{"formula": "H in Al (c_Sc = 2500 ppm, T = 150 °C)", "xc": "PBE with harmonic transition-state theory and trapping", "log₁₀ of the effective diffusivity D_eff in m²/s": -9.367}
{"formula": "H in W with 100 ppm Hf at 315 °C", "xc": "PBE with harmonic transition-state theory and trapping", "log₁₀ of the effective diffusivity D_eff in m²/s": -8.405, "log10 permeability (mol/m/s/Pa^0.5)": -17.25}